First-principles data

Crystal, Symmetry, Functional, Result
La₄GaSbO, Cmcm, r²SCAN+rVV10, Sb quadrupolar coupling constant C_Q (absolute value) 75.6 MHz; highest NQR transition frequency for Sb 22.6 MHz; V_zz(O) 0.22 ×10²¹ V/m²; asymmetry parameter of the electric field gradient at O 0.30; O quadrupolar coupling constant C_Q (absolute value) 0.134 MHz; highest NQR transition frequency for O 0.039 MHz
SrPdSb3, Pbcm, r²SCAN+rVV10, Pd quadrupolar coupling constant C_Q (absolute value) 48.5 MHz; highest NQR transition frequency for Pd 13.5 MHz